## AgNiF3 (space group Cmmm), start: HSE06
DFT (HSE06) results
E$_{g}$ (HSE06 starting point for G₀W₀): 3.03 eV

## CrKSe$_{2}$ (space group R$\bar{3}$m, no. 166), start: HSE06
DFT (HSE06) results
E$_{g}$ (HSE06 starting point for G₀W₀): 1.63 eV